DFT results

Lu3HfZn2Al6 (space group R3m) / PBEsol / conventional cell volume (hexagonal axes) 646.3 Å³ / number of atoms in the cell 36
Y2SbSe (space group P4/mmm) / MS-B86bl / volume of the conventional unit cell 108.5 Å³ / number of formula units Z 1
TmPO4 (space group I41/amd) / HSE06+D3 / unit cell volume 270.7 Å³ / number of atoms in the cell 24 / volume per atom 11.28 Å³
In2AsP (space group Cm) / r2SCAN / cell volume (8 atoms) 216.7 Å³
Y2CaSe4 (space group Fd-3m) / PET-OMAD-S (machine-learned potential) / volume of the conventional unit cell 1666 Å³ / number of atoms in the cell 56
In16Ga15Si2P31 (space group Pm) / r2SCANh / unit cell volume 1459 Å³ / number of atoms in the cell 64
rhombohedral KO3I / PET-OMAD-S (machine-learned potential) / unit cell volume (hexagonal axes) 253.2 Å³ / number of formula units Z 3
Rb2ZrBr6 (space group Fm-3m) / HSE06 / unit-cell volume 1302 Å³ / number of atoms in the cell 36 / volume per atom 36.16 Å³
Al5NAs2Sb2 (space group R3m) / PET-OMat-S (machine-learned potential) / volume of the conventional unit cell (hexagonal axes) 697.3 Å³ / number of atoms in the cell 30
Si4GeC3 (space group P-43m) / PBE / unit cell volume 103.7 Å³ / number of formula units Z 1 / volume per atom 12.96 Å³
TaCrW2C3 (space group R3m) / PBEsol / unit-cell volume (hexagonal axes, 21 atoms) 226.3 Å³
HfPdCoGa (space group F-43m) / r2SCAN / unit cell volume (Z = 4) 242.9 Å³
W3SnS4Te4 (space group P3m1) / PBE+D3(BJ) / volume of the conventional unit cell (12 atoms) 260.0 Å³
Hg2ZnSTe2 (space group I-4m2) / PBEsol / volume of the unit cell (Z = 2) 349.2 Å³ / volume per atom 29.10 Å³
Au2HgSnSeTe3 (space group Cm) / SG4 / volume of the unit cell 492.3 Å³ / number of atoms in the cell 16
ordered Sn0.3125Ge0.0625Si0.625 (space group P2) / r2SCAN / unit cell volume 390.4 Å³ / number of atoms in the cell 16
VBrCl (space group P3m1) / r2SCAN+U+rVV10 / unit-cell volume (Z = 1) 70.59 Å³
RbCdP (space group P-6m2) / r2SCAN / volume of the conventional unit cell 90.84 Å³ / number of atoms in the cell 3
La6CoSn2 (space group P-62m) / PBEsol / unit cell volume (9 atoms) 261.2 Å³ / volume per atom 29.02 Å³
ordered Hf0.5Ti0.5Si2 (space group F222) / r2SCAN / cell volume V (24 atoms) 361.0 Å³ / volume per atom 15.04 Å³
CdZnSi2As4 (space group I-42m) / PBE / cell volume 375.7 Å³ / number of formula units Z 2
BiHgO2I (space group Pnma) / r2SCAN+rVV10 / conventional cell volume 472.4 Å³ / number of formula units Z 4
CaHfPd2 (space group P4/mmm) / r2SCAN / unit cell volume (4 atoms) 80.96 Å³ / volume per atom 20.24 Å³
Nb2Ti2CN3 (space group P2/m) / r2SCAN / unit cell volume 82.05 Å³ / number of atoms in the cell 8
BaGaSiH (space group P3m1) / r2SCAN / cell volume 83.04 Å³ / number of atoms in the cell 4
Hg4SSe2Te (space group P3m1) / PBEsol / conventional cell volume 240.4 Å³ / number of formula units Z 1 / volume per atom 30.05 Å³
Tl3Cu2PdF9 (space group C2) / r2SCAN+U / unit cell volume (Z = 2) 440.7 Å³
Hg3Sb2Br2 (space group P-1) / r2SCAN+rVV10 / unit cell volume 235.0 Å³ / number of atoms in the cell 7 / volume per atom 33.57 Å³
ordered Hf0.5Zr0.5ZnGa2 (space group I4/mmm) / PET-OMat-S (machine-learned potential) / cell volume (16 atoms) 269.2 Å³ / volume per atom 16.83 Å³
PbSiTeO6 (space group P-6c2) / MACE-MPA-0 (machine-learned potential) / conventional cell volume 245.1 Å³ / number of atoms in the cell 18
KOsP (space group P4/nmm) / r2SCAN+rVV10 / unit-cell volume 164.0 Å³ / number of formula units Z 2 / volume per atom 27.34 Å³
RbKAuAs (space group Ama2) / HSEsol+SOC / unit cell volume (Z = 4) 485.1 Å³